Compound  Symmetry  Theory  Remark  Total spin moment [μB/formula unit]
orthorhombic NaTcO(PO4)  Pnma  r²SCAN  -  0.00
monoclinic CoNi4Cu2  C2/m  LDA  another spin order may be lower  3.39
orthorhombic FeSi3  Imma  r²SCAN  the magnetic order is undecided  0.15
hexagonal gadolinium oxide  P-3m1  r²SCAN  other calculations of this phase find no net moment  14.00
PdCu7  Cmmm  r²SCAN  -  0.00
hexagonal RhCo3  P-6m2  MVS  -  6.22
MgMnGe  P4/nmm  optB86b-vdW  other calculations of this phase find no net moment  1.86
rhombohedral Er3Pt2  R-3  r²SCAN  4f moments left out  0.00
monoclinic vanadium sesquioxide  C2/c  r2SCANh  -  0.00
tetragonal Ti4MoCo3  P4/mmm  r²SCAN  the magnetic order is undecided  2.06
PrBiO3  Pnma  r²SCAN  4f moments left out  0.00
orthorhombic Mg3Ru2In5  Cmme  r²SCAN  -  0.00
orthorhombic sodium antimonate  Fddd  r²SCAN  -  0.00
hexagonal CoPd5  P-62m  LDA  -  3.66
orthorhombic Zr2CuSi  Pnma  r²SCAN  -  0.00
triclinic La4O4(SeO3)Se  P-1  r²SCAN  -  0.00
hexagonal V2CAs  P6_3/mmc  HSE06+D3  -  0.00
orthorhombic Zn2TaN3  Cmc2_1  HSE06  -  0.00
Ba2OsBiO6  R-3  vdW-DF2  not the ground state  3.0
EuPdSn  Pnma  PBE+U  other calculations of this phase find no net moment  7.16
Al4SbAs3  I-42m  r2SCAN+rVV10  -  0.00
tetragonal BaMoO2  P4/mmm  r2SCAN+U  -  0.00
KNaLi2Ti2Cr2Se8  C2/m  PBEsol  another spin order may be lower  7.93
cubic perovskite potassium manganese fluoride  -  PBE  -  0.00
CaAl2ThO6  Pmn21  r²SCAN  -  0.00
Rh3Co  Pm-3m  PBEsol  -  2.73
tetragonal lithium strontium germanate  I-42m  HSE06  -  0.00
rhombohedral Ba2LaIr  R3m  r²SCAN  -  0.2
monoclinic CuGe7V8O32  Cm  r²SCAN  -  0.00
orthorhombic NbPSe  Immm  r2SCAN+rVV10  -  0.00
triclinic Na9Li4Fe3Zr3Ti5O27  P1  r²SCAN  the magnetic order is undecided  5.00
tetragonal VMnRuGa  P4mm  r²SCAN  -  2.1